{"formula": "Bi4(Te2O10)(IO3)2Cl2", "sg": "Cc, #9", "xc": "r²SCAN shifted to the HSE06 gap", "threshold energy for direct absorption of 1 per micrometer [eV]": 4.41, "computed absorption onset energy minus bandgap [eV]": 0.07, "threshold energy for direct absorption of 10 per micrometer [eV]": 4.53, "absorption coefficient at 589 nm from direct transitions [per μm]": 0.00, "theoretical maximum power conversion efficiency of a 0.5 μm thick solar cell from direct absorption [%]": 0.0}
{"formula": "MgPuF5", "sg": "C2/c, #15", "xc": "r²SCAN+U", "average volume of magnesium atoms by Bader partitioning [Å³]": 4.5, "average volume of plutonium atoms by Bader partitioning [Å³]": 18.6, "average volume of fluorine atoms by Bader partitioning [Å³]": 16.5}
{"formula": "La5YAg4(110) surface", "sg": "P4/mmm, #123", "case": "10.6 Å film", "xc": "HISS", "work function φ [eV]": 2.82}
{"formula": "PaMnSi2", "sg": "Pnma, #62", "xc": "r2SCAN", "lowest antisite pair formation energy [eV]": 1.75}
{"formula": "CaS2", "sg": "Immm, #71", "case": "on the lattice of BaS2", "xc": "r2SCAN", "computed band-gap energy [eV]": 1.08}
{"formula": "Hf2N2S", "sg": "P-3m1, #164", "case": "at 8 GPa", "xc": "r2SCAN", "volume per atom [Å3/atom]": 13.6}
{"formula": "Ba6SrMg5", "sg": "Immm, #71", "xc": "r2SCAN", "modulus of rigidity [GPa]": 8.3, "modulus of elasticity [GPa]": 21.1, "lateral contraction ratio ν": 0.26, "D_calc [g cm⁻³]": 3.21, "bulk modulus under hydrostatic loading [GPa]": 14.8, "universal anisotropy": 2.9}
{"formula": "LiLuSn", "sg": "P63mc, #186", "xc": "r2SCAN", "Lu 5d PDOS per atom integrated over occupied states": 2.1, "lutetium 5d band centre (filled states only, Fermi level at zero) [eV]": -2.12, "Lu 4f PDOS per atom integrated over occupied states": 14, "lutetium 4f band centre (filled states only, Fermi level at zero) [eV]": -5.43, "Sn 5s PDOS per atom integrated over occupied states": 1.3, "tin 5s band centre (filled states only, Fermi level at zero) [eV]": -7.49}
{"formula": "CaCu2(BO3)2", "sg": "I-42m, #121", "xc": "r²SCAN+U", "modulus of rigidity [GPa]": 33.2, "modulus of elasticity [GPa]": 88.9}
{"formula": "RbAg3S2", "sg": "C2/m", "case": "interstitial H, in the growth that favours it most", "xc": "r²SCAN with HSE06 band edges", "remark": "further charges may be stable", "E_f(q = +1, EF = E_VBM) [eV]": 0.47, "E_f(q = -1, EF = E_VBM) [eV]": 2.55}
{"formula": "Sc3InS6", "sg": "R3, #146", "case": "mobile electrons", "xc": "HSE06 + spin-orbit coupling", "absolute Seebeck coefficient S(T = 300 K) at doping level N = 1e+18 cm⁻³ [μV/K]": -606, "absolute Seebeck coefficient S(T = 300 K) at doping level N = 1e+19 cm⁻³ [μV/K]": -408, "absolute Seebeck coefficient S(T = 300 K) at doping level N = 1e+20 cm⁻³ [μV/K]": -218, "absolute Seebeck coefficient S(T = 300 K) at doping level N = 1e+21 cm⁻³ [μV/K]": -70}
{"formula": "Ti3VRu2Si4", "sg": "Amm2, #38", "case": "+3% uniaxial strain along [010]", "xc": "r2SCAN", "net spin moment [μB per atom]": 0.12}
{"formula": "BaTb2ZnO5", "sg": "Pnma, #62", "xc": "r²SCAN shifted to the HSE06 gap", "index of refraction for a-polarized light (589 nm)": 2.04, "refractive index at 589 nm for light polarized along b": 2.02, "n (E ∥ c, λ = 589 nm)": 2.02}
{"formula": "C15 HfZn2", "xc": "r2SCAN", "phonon contribution to the Helmholtz free energy (T = 50 K) [meV/atom]": 26, "phonon contribution to the Helmholtz free energy (T = 100 K) [meV/atom]": 21, "phonon contribution to the Helmholtz free energy (T = 200 K) [meV/atom]": 0.0, "phonon contribution to the Helmholtz free energy (T = 298 K) [meV/atom]": -33, "phonon contribution to the Helmholtz free energy (T = 600 K) [meV/atom]": -177, "phonon contribution to the Helmholtz free energy (T = 1000 K) [meV/atom]": -428}
{"formula": "Cu2HgGeTe2S2", "sg": "Fmm2", "xc": "r2SCAN", "volume per atom [Å3/atom]": 24.2}
{"formula": "CdIn2SnAs3P", "sg": "Cm, #8", "case": "Cm order with 50% unlike pairs", "xc": "PET-OMAD-S (machine-learned potential)", "relative energy vs. the Cm ordering with 67% heteroatomic pairs [meV/atom]": 9.333}
{"formula": "TiCo2Cu", "sg": "P4/mmm, #123", "xc": "r2SCAN", "normalized volume derivative of the magnetic moment, (V/M)(dM/dV)": 2.64, "bulk modulus under hydrostatic loading [GPa]": 187}
{"formula": "Zr6CO2", "sg": "P-31m", "xc": "MACE-MPA-0 (machine-learned potential)", "incompressibility [GPa]": 164}
{"formula": "CrCoPt2", "sg": "I4/mmm", "xc": "r2SCAN", "EFG Vzz (Cr) [×10²¹ V/m²]": 3.76, "EFG asymmetry parameter η at the Cr site": 0.41, "Cr quadrupolar coupling constant CQ (absolute value) [MHz]": 13.6, "position of the highest-frequency peak in the chromium NQR spectrum [MHz]": 7.01, "EFG Vzz (Co) [×10²¹ V/m²]": 4.28}
{"formula": "InGa7O12", "sg": "P-1, #2", "case": "interstitial Ga, in the growth that favours it most", "xc": "r²SCAN with HSE06 band edges", "remark": "further charges may be stable", "E_f(q = +3, EF = E_VBM) [eV]": -5.66, "E_f(q = +2, EF = E_VBM) [eV]": -1.89, "E_f(q = +1, EF = E_VBM) [eV]": 1.43}
{"formula": "K2Cu(SeO3)2", "sg": "C2/m, #12", "xc": "r²SCAN+U", "computed lowest direct bandgap [eV]": 2.52}
{"formula": "BiAlO3", "sg": "R3c, #161", "case": "on the lattice of InAlO3", "xc": "r2SCAN", "average distance from each atom to its closest neighbor [angstrom]": 1.927, "⟨dNN⟩ (Bi site, 6-fold coordination) [angstrom]": 2.380}
{"formula": "P41212 Ti5Si4(001) on Fm-3m CaO(100)", "xc": "r²SCAN+rVV10", "shortest distance across the interface [angstrom]": 1.99, "interfacial dipole [eV]": 2.10}
{"formula": "MgTe0.4375Se0.5625/MgTe0.3125Se0.6875 interface grown on GaSb(110)", "xc": "HSE06 + spin-orbit coupling", "conduction band offset ΔEc (positive if lower in the first layer) [eV]": -0.122, "valence band offset ΔEv (positive if lower in the second layer) [eV]": 0.0686, "computed bandgap of the first layer [eV]": 2.88, "computed bandgap of the second layer [eV]": 2.82}